1. CdHgZn2Se4 in P-42m: r2SCAN cell volume V 206.2 Å³, number of atoms in the cell 8, volume per atom 25.77 Å³
2. Ta4Nb2C3 (tantalum niobium carbide) in No. 157: r2SCAN unit cell volume (Z = 1) 125.2 Å³
3. xenotime-type lutetium orthophosphate: PET-OMAD-S (machine-learned potential) unit cell volume (24 atoms) 281.1 Å³, volume per atom 11.71 Å³
4. Li2ZnGeTe4 in No. 121: PBEsol unit cell volume 458.8 Å³, number of formula units Z 2, volume per atom 28.68 Å³
5. Cd2ZnSeTe2 in No. 21: PET-OMAD-S (machine-learned potential) cell volume (12 atoms) 321.0 Å³
6. TiV2O4 (titanium vanadium oxide) in No. 1: r2SCAN volume of the unit cell 214.6 Å³, number of atoms in the cell 21
7. YZnPS in No. 166: HSE06+D3 volume of the conventional unit cell (hexagonal axes, Z = 6) 525.9 Å³, volume per atom 21.91 Å³
8. Mg-Y compound Mg3Y in No. 221: MS1 unit cell volume 102.0 Å³, number of formula units Z 1
9. Rb3NbSeTe3 in R3m: r2SCAN cell volume (hexagonal axes) 1012 Å³, number of atoms in the cell 24
10. Mg2CdTe3 (magnesium cadmium telluride) in No. 9: r2SCAN cell volume V 822.0 Å³, number of formula units Z 4
11. MgSnO2 in Pmm2: r²SCAN+rVV10 conventional cell volume (12 atoms) 199.8 Å³, volume per atom 16.65 Å³
12. NaCl-type thorium monosulfide: OFR2 cell volume 182.9 Å³, number of formula units Z 4
13. SrNbWTe5 in P-1: r2SCAN volume of the conventional unit cell 969.3 Å³, number of formula units Z 4
14. Ba3CaTi4O10 (barium calcium titanium oxide) in No. 139: r2SCAN unit cell volume 504.3 Å³, number of formula units Z 2, volume per atom 14.01 Å³
15. Sn2AsS in R-3m: LDA conventional cell volume (hexagonal axes) 272.9 Å³, number of formula units Z 3, volume per atom 22.74 Å³
16. ScAlN2 (scandium aluminum nitride) in No. 123: PBEsol conventional cell volume 39.79 Å³, number of formula units Z 1, volume per atom 9.948 Å³
17. Mn-Ni-Ag compound Mn2Ni3Ag in No. 123: PET-OMat-S (machine-learned potential) unit-cell volume (Z = 1) 76.98 Å³, volume per atom 12.83 Å³
18. Ta-Mo compound Ta7Mo in No. 65: r²SCAN+rVV10 conventional cell volume (Z = 2) 280.7 Å³
19. KLiBi2O6 (potassium lithium bismuth oxide) in No. 146: MACE-MPA-0 (machine-learned potential) conventional cell volume (hexagonal axes) 431.0 Å³, number of formula units Z 3, volume per atom 14.37 Å³
20. Na2SrOsO6 (sodium strontium osmium oxide) in No. 225: SevenNet-l3i5+D3(BJ) (machine-learned potential) unit-cell volume 620.9 Å³, number of atoms in the cell 40, volume per atom 15.52 Å³
21. GaSeO in No. 1: rev-vdW-DF2 cell volume (6 atoms) 102.0 Å³
22. Sr2CdTeS6 in I4/m: PET-OMat-S (machine-learned potential) volume of the unit cell 513.4 Å³, number of formula units Z 2
23. ordered Sn0.75Si0.25O2 in No. 25: MACE-MPA-0 (machine-learned potential) unit-cell volume 274.2 Å³, number of atoms in the cell 24
24. YIn2GaN4 (yttrium indium gallium nitride) in No. 139: MACE-MPA-0 (machine-learned potential) cell volume 204.3 Å³, number of atoms in the cell 16, volume per atom 12.77 Å³